Calculated properties

r²SCAN+U predicts that BaMg4Mn6O15 (Im-3m) has a bulk modulus of 138 GPa.
r²SCAN+U gives alpha-MnMoO4-type CrVO4 a magnetic moment of 0.00 μB/atom.
r²SCAN with HSE06 band edges predicts that Cr on Zn's site in ZnCN2 (I-42d) has a zero phonon line (electron capture at charge +1) of 2.83 eV, a relaxation energy (electron capture at charge +1) of 0.70 eV, a mean phonon energy (electron capture at charge +1) of 105 meV, a lower bound on the Huang Rhys factor (electron capture at charge +1) of 6.7, a classical barrier to nonradiative capture (electron capture at charge +1) of 1.63 eV and an emission peak if radiative (electron capture at charge +1) of 2.13 eV.
r2SCAN meta-GGA gives Sc3MgO (Pm-3m) an energy above competing phases of -21 meV/atom and a states at Fermi level of 0.52 per eV per atom.
r2SCAN meta-GGA predicts that the (001) surface of CdZn3In2Al2As4S4 (Cmm2) has a surface energy of 0.54 J/m2.
HSE06 hybrid DFT gives BaSrZr2O6 (I4mm) a computed least direct gap of 4.81 eV, a computed band gap with spin-orbit coupling of 4.79 eV, a density of 5.77 g/cm³ and an energy above competing phases of 26 meV/atom.
r2SCAN meta-GGA gives Ni6RhZn (Fmmm) a unscreened plasma energy of free electrons of 4.85 eV, a least unscreened plasma energy over polarisations of 4.75 eV, a plasmonic quality −ε1/ε2 at 633 nm of 0.60, a sunlight absorbed by an opaque piece of 28 %, a daylight through a 10 nm film of 20 % and a width of hyperbolic range of 0.00 eV.
r2SCAN meta-GGA gives La2Pd2Cu15 (R-3m) an interband ε2 (3 eV) of 12 and an interband ε2 (5 eV) of 5.0.